Y2(CN2)3 [C2/m], interstitial N
functional: r²SCAN with HSE06 band edges
remark: further charges may be stable
unpaired electron number in the q = +2 state: 1
unpaired electron number in the q = +1 state: 0.00
unpaired electron number in the q = 0 state: 1
unpaired electron number in the q = -1 state: 0.00
unpaired electron number in the q = -3 state: 0.00

lanthanum borogermanate [P31], germanium vacancy
functional: r²SCAN with HSE06 band edges
unpaired electron number in the q = +2 state: 0.00
unpaired electron number in the q = +1 state: 1
unpaired electron number in the q = 0 state: 0.00
unpaired electron number in the q = -1 state: 1
unpaired electron number in the q = -2 state: 0.00
unpaired electron number in the q = -4 state: 0.00

cubic scandium oxide, manganese dopant on a scandium site, site 24d at 0.29 0 0.25
functional: r²SCAN with HSE06 band edges
unpaired electron number in the q = +2 state: 2
unpaired electron number in the q = +1 state: 3
unpaired electron number in the q = 0 state: 4
unpaired electron number in the q = -1 state: 5
unpaired electron number in the q = -2 state: 4

Sr2InTaO6 [C2/m], lithium dopant on a strontium site
functional: r²SCAN with HSE06 band edges
unpaired electron number in the q = +2 state: 1
unpaired electron number in the q = +1 state: 0.00
unpaired electron number in the q = 0 state: 1
unpaired electron number in the q = -1 state: 0.00

SrMgSbF [P4/nmm], antimony-on-fluorine antisite
functional: r²SCAN with HSE06 band edges
unpaired electron number in the q = +2 state: 0.00
unpaired electron number in the q = +1 state: 1
unpaired electron number in the q = 0 state: 0.00
unpaired electron number in the q = -1 state: 1

orthorhombic germanium monosulfide, phosphorus dopant on a sulfur site
functional: r²SCAN+rVV10 with HSE06 band edges
unpaired electron number in the q = 0 state: 1
unpaired electron number in the q = -1 state: 0.00

tungsten sulfoselenide [P-6m2], fluorine dopant on a sulfur site
functional: r²SCAN+rVV10 with HSE06 band edges
unpaired electron number in the q = +1 state: 0.00
unpaired electron number in the q = 0 state: 1

β-calcium tetraborate, lithium dopant on a calcium site
functional: r²SCAN with HSE06 band edges
remark: further charges may be stable
unpaired electron number in the q = 0 state: 1
unpaired electron number in the q = -1 state: 0.00

BaBiSbO6 [P-31c], Si on Sb's site
functional: r²SCAN with HSE06 band edges
remark: further charges may be stable
unpaired electron number in the q = +1 state: 2
unpaired electron number in the q = 0 state: 1
unpaired electron number in the q = -1 state: 0.00

ordered In0.75Ga0.25P [P-43m], vanadium dopant on a gallium site
functional: r²SCAN with HSE06 band edges
unpaired electron number in the q = +1 state: 1
unpaired electron number in the q = 0 state: 2
unpaired electron number in the q = -1 state: 3

ordered Sr0.5Ca0.5F2 [R-3m], strontium self-interstitial
functional: r²SCAN with HSE06 band edges
remark: further charges may be stable
unpaired electron number in the q = +2 state: 0.00
unpaired electron number in the q = +1 state: 1
unpaired electron number in the q = 0 state: 0.00

BaSr2O3 [Immm], Li on Sr's site
functional: r²SCAN with HSE06 band edges
remark: further charges may be stable
unpaired electron number in the q = 0 state: 1
unpaired electron number in the q = -1 state: 0.00